Computed values

## Ac2NiMnO6 (Fm-3m)
PBE+U results
calculated band gap Eg: 1.1 eV

## HfZrSiN3 (I4mm)
PBEsol+SOC results
calculated band gap Eg: 0.0 eV

## L12 ScAl3 (Pm-3m), +1.5% biaxial strain in the (001) plane, other dimensions held
GGA-PBE results
calculated band gap Eg: 0.0 eV

## CsC2O2 (C2/m)
HSE06 results
calculated band gap Eg: 4.2 eV

## Ca3Nd2Ir3O12 (P-62m)
GGA-PBE results
remark: 4f levels left out
calculated band gap Eg: 0.0 eV

## ScAlN2 (P3m1), +1.2% biaxial strain parallel to (0001)
HSE06 results
calculated band gap Eg: 4.4 eV

## NaCl-type hafnium monocarbide, ε_biax = +2% in the (001) plane, all other strains zero
r²SCAN results
calculated band gap Eg: 0.0 eV

## double perovskite Cs2NaBiF6
r²SCAN results
calculated band gap Eg: 5.6 eV

## cubic trilithium bismuthide (Fm-3m), start: HSE06
GW (G₀W₀@HSE06) results
calculated band gap Eg: 1.2 eV
measured: band gap = 0.7 eV (thermal gap)

## rutile TiO2 (P42/mnm), at 3 GPa
GGA-PBEsol results
calculated band gap Eg: 1.9 eV
measured: TiO2 (rutile, P42/mnm) at ambient pressure: band gap = 3.0 eV (direct)

## Co6Cu (P-3m1)
LDA results
calculated band gap Eg: 0.0 eV

## half-Heusler TiPdGe, P = 20 GPa
TASK results
calculated band gap Eg: 1.0 eV

## LiLa2TaO6 (I4/m)
HSE06 results
calculated band gap Eg: 5.1 eV

## Lu3Pd3Bi2As (P-62m)
r²SCAN results
calculated band gap Eg: 0.0 eV

## Cs2LiSbS4 (I-42m)
GW (G₀W₀@r2SCAN) results
calculated band gap Eg: 4.3 eV

## CsSrBi (P-62m)
HSE06 results
calculated band gap Eg: 0.1 eV

## SrCaCd4P4 (C2/m)
GGA-PBEsol results
calculated band gap Eg: 0.8 eV

## LuScInN3 (I4mm)
HSEsol results
calculated band gap Eg: 1.5 eV

## AuCd (Cmcm)
r²SCAN results
calculated band gap Eg: 0.0 eV

## Li3WO3N (R3m)
HSE06 results
calculated band gap Eg: 5.7 eV

## CaPb2Te3 (R-3c)
HSE06 results
calculated band gap Eg: 1.1 eV

## Fe2VS4 (Cc)
r2SCAN+rVV10 results
calculated band gap Eg: 0.2 eV

## Cs2TlF5 (Immm)
HSE06 results
calculated band gap Eg: 5.2 eV

## CsKBr2 (11-20) surface (P-3m1), thickness t = 9.4 Å
HSE06@PBE results
calculated band gap Eg: 5.2 eV

## β-tin(II) fluoride (P2_12_12_1)
HSE06 results
calculated band gap Eg: 4.3 eV

## sodium niobium oxide (R3m)
r2SCAN+rVV10 results
calculated band gap Eg: 2.8 eV
measured: NaNbO3 (Pbcm): band gap = 3.48 eV

## YbSO4 (Cmcm)
HSE06 results
calculated band gap Eg: 3.3 eV

## B3 beryllium sulphide
GGA-PBEsol results
calculated band gap Eg: 2.9 eV
measured: band gap = 5.5 eV

## 4H-Ge (P63/mmc)
HSE06 results
calculated band gap Eg: 0.6 eV

## Rb2TeSe2 (Cmc21)
HSE06 results
calculated band gap Eg: 1.5 eV

## lithium tetraiodoindate (C2)
GGA-PBE results
calculated band gap Eg: 2.7 eV

## Sr2TiRuO6 (I4/m), in the Sr2HfRuO6 lattice
HSE06 results
calculated band gap Eg: 0.0 eV